First-principles data

compound & space group & theory & result \\
\hline
Be4Mg3Se2Te5 & R3m & PBEsol & elastic stiffness coefficient c13 29.23 GPa; elastic stiffness coefficient c33 109.8 GPa; elastic stiffness coefficient c44 15.34 GPa; ν (Hill average) 0.309; polycrystalline longitudinal sound velocity 4.271 km/s; transverse elastic wave velocity in the polycrystal 2.244 km/s \\
C14H19N2O2 & No. 9 & r2SCAN+rVV10 & 2p orbital population per N atom (occupied states) 3.2; N 2p-band center vs. VBM (occupied states) -6.54 eV \\